Calculated properties

Calculations on the (10-12) surface plane of YPt2Sn intermetallic (P63/mmc) with PET-MAD, on a structure that it relaxed and DFT didn't yield an E_ads(O) (MLIP relaxation and energy) of -1.12 eV, an E_ads(CO) from MLIP relaxation of -1.45 eV and a ΔE_ads(O) − ΔE_ads(CO) (MLIP energies, MLIP-relaxed geometry) of 0.32 eV.

With PET-MAD, on a structure that it relaxed and DFT didn't, we obtain for the (01-1) surface plane of IrTe2 (iridium telluride) (P-1) an E_ads(O) (MLIP relaxation and energy) of 1.79 eV, an E_ads(OH) from MLIP relaxation of 0.76 eV and a ΔE_ads(O) − ΔE_ads(OH) (MLIP energies, MLIP-relaxed geometry) of 1.03 eV.